Crystal, Space group, Functional, Remark, Result
Ho6CoBi2, P-62m, r²SCAN+rVV10, -, states at Fermi level 0.54 per eV per atom; unenhanced Sommerfeld coefficient 11.52 mJ/(mol K²); density 10.13 g/cm³; net moment without 4f moments 3.19 μB per formula unit; formation energy with spin-orbit coupling -0.546 eV/atom
YbFe2O4, C2/m, r²SCAN+U, -, states at Fermi level 0.68 per eV per atom; unenhanced Sommerfeld coefficient 11.20 mJ/(mol K²); density 6.68 g/cm³
YbCu2Mo3O12, P21/m, r²SCAN+U, -, states at Fermi level 0.37 per eV per atom; unenhanced Sommerfeld coefficient 15.8 mJ/(mol K²); density 5.32 g/cm³; formation energy with spin-orbit coupling -1.970 eV/atom
non-crystalline W0.5B0.4Si0.1, -, DFT-r2SCAN, a learned potential made the glass, states at Fermi level 0.37 per eV per atom; bare Sommerfeld coefficient 1.05 ×10⁻⁴ k_B/K per atom
non-crystalline Al13Ir13N33W41, -, DFT-r2SCAN, a learned potential made the glass, states at Fermi level 0.37 per eV per atom; bare Sommerfeld coefficient 1.05 ×10⁻⁴ k_B/K per atom
Ce3Th2O9, Cm, r²SCAN+U, -, states at Fermi level 0.73 per eV per atom; unenhanced Sommerfeld coefficient 24.1 mJ/(mol K²); density 7.87 g/cm³; states at Fermi level with spin-orbit coupling 0.73 per eV per atom
a-Cu20Nb15Ni20Ti30Zr15, -, DFT-r2SCAN, a learned potential made the glass, states at Fermi level 0.93 per eV per atom; bare Sommerfeld coefficient 2.6 ×10⁻⁴ k_B/K per atom
amorphous B40Mo31W19Ti10, -, DFT-r2SCAN, a learned potential made the glass, states at Fermi level 0.44 per eV per atom; bare Sommerfeld coefficient 1.2 ×10⁻⁴ k_B/K per atom
amorphous W67Ni33, -, DFT-r2SCAN, a learned potential made the glass; some cells are partly ordered, states at Fermi level 0.77 per eV per atom; bare Sommerfeld coefficient 2.2 ×10⁻⁴ k_B/K per atom
a-Zr0.75Ni0.25, -, DFT-r2SCAN, a learned potential made the glass, states at Fermi level 1 per eV per atom; bare Sommerfeld coefficient 2.9 ×10⁻⁴ k_B/K per atom
a-Au22B17Ni61, -, DFT-r2SCAN, a learned potential made the glass; the alloy has partly unmixed, states at Fermi level 0.68 per eV per atom; bare Sommerfeld coefficient 1.9 ×10⁻⁴ k_B/K per atom
Fr2CuAmCl6, Fm-3m, r²SCAN+rVV10, -, states at Fermi level 0.40 per eV per atom; unenhanced Sommerfeld coefficient 9.4 mJ/(mol K²); density 5.57 g/cm³; formation energy with spin-orbit coupling -2.046 eV/atom; states at Fermi level with spin-orbit coupling 0.37 per eV per atom
a-B15Mo52W33, -, DFT-r2SCAN, a learned potential made the glass, states at Fermi level 0.62 per eV per atom; bare Sommerfeld coefficient 1.8 ×10⁻⁴ k_B/K per atom
a-Si12W21Zr67, -, DFT-r2SCAN, a learned potential made the glass, states at Fermi level 0.92 per eV per atom; bare Sommerfeld coefficient 2.6 ×10⁻⁴ k_B/K per atom
amorphous Mo72Ti16Ta12, -, DFT-r2SCAN, a learned potential made the glass; some cells are partly ordered, states at Fermi level 0.87 per eV per atom; bare Sommerfeld coefficient 2.5 ×10⁻⁴ k_B/K per atom
a-Ti28W72, -, DFT-r2SCAN, a learned potential made the glass; some cells are partly ordered, states at Fermi level 0.81 per eV per atom; bare Sommerfeld coefficient 2.3 ×10⁻⁴ k_B/K per atom
a-Al12P17W51Y20, -, DFT-r2SCAN, a learned potential made the glass; the alloy has partly unmixed, states at Fermi level 0.56 per eV per atom; bare Sommerfeld coefficient 1.6 ×10⁻⁴ k_B/K per atom
a-Al19Si31Zr50, -, DFT-r2SCAN, a learned potential made the glass, states at Fermi level 0.53 per eV per atom; bare Sommerfeld coefficient 1.6 ×10⁻⁴ k_B/K per atom
a-Mo19Ni54Ti27, -, DFT-r2SCAN, a learned potential made the glass, states at Fermi level 0.85 per eV per atom; bare Sommerfeld coefficient 2.4 ×10⁻⁴ k_B/K per atom
amorphous N50Ta36Si14, -, DFT-r2SCAN, a learned potential made the glass, states at Fermi level 0.21 per eV per atom; bare Sommerfeld coefficient 0.59 ×10⁻⁴ k_B/K per atom
non-crystalline Mo51Si49, -, DFT-r2SCAN, a learned potential made the glass, states at Fermi level 0.54 per eV per atom; bare Sommerfeld coefficient 1.6 ×10⁻⁴ k_B/K per atom
Sm5Rh4, Pnma, DFT-r2SCAN, -, states at Fermi level 0.42 per eV per atom; unenhanced Sommerfeld coefficient 9.00 mJ/(mol K²); density 9.34 g/cm³
amorphous Ni66Si34, -, DFT-r2SCAN, a learned potential made the glass, states at Fermi level 0.44 per eV per atom; bare Sommerfeld coefficient 1.2 ×10⁻⁴ k_B/K per atom
amorphous Ti39Al30W25Ta6, -, DFT-r2SCAN, a learned potential made the glass; some cells are partly ordered, states at Fermi level 0.78 per eV per atom; bare Sommerfeld coefficient 2.2 ×10⁻⁴ k_B/K per atom
amorphous Ti60Si40, -, DFT-r2SCAN, a learned potential made the glass, states at Fermi level 0.73 per eV per atom; bare Sommerfeld coefficient 2.0 ×10⁻⁴ k_B/K per atom
a-Nb0.7Ge0.3, -, DFT-r2SCAN, a learned potential made the glass, states at Fermi level 0.61 per eV per atom; bare Sommerfeld coefficient 1.7 ×10⁻⁴ k_B/K per atom
non-crystalline N13Pd21Zr66, -, DFT-r2SCAN, a learned potential made the glass, states at Fermi level 0.79 per eV per atom; bare Sommerfeld coefficient 2.3 ×10⁻⁴ k_B/K per atom
DyFe2B2, I4/mmm, DFT-r2SCAN, -, states at Fermi level 0.33 per eV per atom; unenhanced Sommerfeld coefficient 3.90 mJ/(mol K²); density 8.32 g/cm³; net moment without 4f moments 2.98 μB per formula unit
a-Cu38Ta62, -, DFT-r2SCAN, a learned potential made the glass; some cells are partly ordered, states at Fermi level 0.71 per eV per atom; bare Sommerfeld coefficient 2.0 ×10⁻⁴ k_B/K per atom
a-Cr0.5Al0.25C0.25, -, DFT-r2SCAN, a learned potential made the glass, states at Fermi level 0.64 per eV per atom; bare Sommerfeld coefficient 1.8 ×10⁻⁴ k_B/K per atom
Sm3Ir2Si2, Cmcm, DFT-r2SCAN, 4f levels left out, states at Fermi level 0.43 per eV per atom; unenhanced Sommerfeld coefficient 7.07 mJ/(mol K²); density 10.17 g/cm³; states at Fermi level with spin-orbit coupling 0.43 per eV per atom
W3O8, Pbam, r²SCAN+U, -, states at Fermi level 0.07 per eV per atom; unenhanced Sommerfeld coefficient 1.8 mJ/(mol K²); density 8.07 g/cm³; states at Fermi level with spin-orbit coupling 0.07 per eV per atom